DFT results

We ran r2SCAN with HSE06 band edges on the point defect C_O in Ag3NSeO3 (R3c, #161) and found that its unpaired electron number in the q = +2 state is 0.00, its unpaired electron number in the q = +1 state is 1 and its unpaired electron number in the q = 0 state is 0.00.

When Li6MoN4 (P4_2/nmc, #137) is calculated with r²SCAN, the DOS effective mass md* of the conduction band is 3.2 m_e, the Nc at 300 K is 1.4e+20 per cm³, the splitting between the lowest and second-lowest conduction bands is 0.05 eV, the hole effective mass mp* is 1.7 m_e, the hole density-of-states effective mass is 2.4 m_e and the effective density of states at the valence band edge at 300 K is 9.2e+19 per cm³.

We ran PET-OMAD-S+D3(BJ) (machine-learned potential) on InGeSbS (P3m1) and found that its lowest zone-center optical phonon frequency (negative if imaginary) is 40.62 cm^-1.

We ran r2SCAN+rVV10 on CsRb3In2I6 (C2/m, #12) and found that its electric field gradient Vzz at Cs is -1.94 ×10²¹ V/m², its ηQ(Cs) is 0.16, its absolute value of eQV_zz/h at the cesium nucleus is 0.161 MHz, its highest nuclear quadrupole resonance frequency of cesium is 0.034 MHz, its electric field gradient Vzz at In is -0.56 ×10²¹ V/m² and its ηQ(In) is 0.76.

We ran r²SCAN on Hf4Co3Ir (R-3m, #166) and found that its size of the spin moment per cobalt atom with spin-orbit interaction included is 1.56 μB, its size of the spin moment per iridium atom with spin-orbit interaction included is 0.22 μB and its total spin magnetic moment with spin-orbit coupling is 3.87 μB per formula unit.

We ran HSE06+SOC on Zn0.125Cd0.875Te/Cd0.4375Mg0.5625Se0.3125Te0.6875 on Zn0.25Cd0.75Te(001) and found that its conduction band step from Zn0.125Cd0.875Te to Cd0.4375Mg0.5625Se0.3125Te0.6875 is 0.142 eV, its valence band step from Cd0.4375Mg0.5625Se0.3125Te0.6875 to Zn0.125Cd0.875Te is 0.516 eV, its calculated energy gap of Zn0.125Cd0.875Te is 1.30 eV and its calculated energy gap of Cd0.4375Mg0.5625Se0.3125Te0.6875 is 1.96 eV.

When HfOsIrGa (F-43m) is calculated with r2SCAN+rVV10, the ΔHf is -0.67 eV atom⁻¹.

When the PtTe2/MoxW1−xSe2 (x = 0.5) vdW heterojunction is calculated with r2SCAN+rVV10 with HSE06 band edges, the conduction band step from Mo0.5W0.5Se2 to PtTe2 is -0.224 eV.

We ran r2SCAN+rVV10 shifted to the HSE06 gap on Cs3GeSe3 (C2/c, #15) and found that its calculated absorption onset energy minus bandgap is 0.09 eV, its photon energy hν at the 10 per micron onset of direct absorption is 2.83 eV, its α_dir(589 nm) is 0.00 per μm and its ideal solar cell efficiency η (thickness L = 0.5 μm, direct absorption) is 9.6 %.

We ran r²SCAN on Ca6Mg2O (Fm-3m, #225) and found that its electric field gradient Vzz at Ca is -1.52 ×10²¹ V/m², its ηQ(Ca) is 0.00, its absolute value of eQV_zz/h at the calcium nucleus is 1.50 MHz, its highest nuclear quadrupole resonance frequency of calcium is 0.321 MHz, its electric field gradient Vzz at Mg is 0.00 ×10²¹ V/m² and its electric field gradient Vzz at O is 0.00 ×10²¹ V/m².

When RbNa2SbO4 (I-42m) is calculated with HSE06, the calculated direct gap Eg,dir is 4.547 eV.

When Gd2H4S (R-3m, #166) is calculated with r²SCAN, the E_hull is 0.0 meV atom⁻¹, the E_coh is 4.06 eV atom⁻¹ and the density is 6.73 g/cm³.